Calculated properties

With r2SCAN+rVV10, we obtain for rhombohedral Sc3Rh4 (space group R-3) a ratio of the two largest principal plasma energies (smaller/larger) of 0.92, a flat-surface solar absorptance of 41 %, a visible light transmittance of a film 10 nm thick of 29 %, a quasi-static Q_LSPR (−ε1/ε2) at 633 nm of 0.32, a R at 633 nm of 59 % and a difference in %R between polarizations (λ = 633 nm) of 5 points.

Calculations on trigonal HfTa3C2 (space group P-3m1) with r²SCAN yield a ratio of the two largest principal plasma energies (smaller/larger) of 0.82, a flat-surface solar absorptance of 49 %, a visible light transmittance of a film 10 nm thick of 26 %, a quasi-static Q_LSPR (−ε1/ε2) at 633 nm of 0.00, a R at 633 nm of 49 % and a difference in %R between polarizations (λ = 633 nm) of 5 points.

With r²SCAN, we obtain for orthorhombic YGe2 (space group Cmcm) a ratio of the two largest principal plasma energies (smaller/larger) of 0.91, a flat-surface solar absorptance of 41 %, a visible light transmittance of a film 10 nm thick of 34 %, a quasi-static Q_LSPR (−ε1/ε2) at 633 nm of 0.27, a R at 633 nm of 54 % and a difference in %R between polarizations (λ = 633 nm) of 22 points.

Calculations on orthorhombic ThAsTe2 (space group Cmcm) with r2SCAN+rVV10 yield a ratio of the two largest principal plasma energies (smaller/larger) of 0.98, a flat-surface solar absorptance of 43 %, a visible light transmittance of a film 10 nm thick of 47 %, a quasi-static Q_LSPR (−ε1/ε2) at 1064 nm of 1.97, a R at 1064 nm of 68 % and a difference in %R between polarizations (λ = 1064 nm) of 65 points.

Calculations on orthorhombic Sr2Cu3Ga5 (space group Ibam) with r²SCAN yield a ratio of the two largest principal plasma energies (smaller/larger) of 0.97, a flat-surface solar absorptance of 31 %, a visible light transmittance of a film 10 nm thick of 30 %, a quasi-static Q_LSPR (−ε1/ε2) at 633 nm of 0.77, a R at 633 nm of 69 % and a difference in %R between polarizations (λ = 633 nm) of 3 points.

Calculations on hexagonal Sc5Si3 (space group P6_3/mcm) with r²SCAN yield a ratio of the two largest principal plasma energies (smaller/larger) of 1, a flat-surface solar absorptance of 49 %, a visible light transmittance of a film 10 nm thick of 24 %, a quasi-static Q_LSPR (−ε1/ε2) at 633 nm of 0.00, a R at 633 nm of 51 % and a difference in %R between polarizations (λ = 633 nm) of 1 points.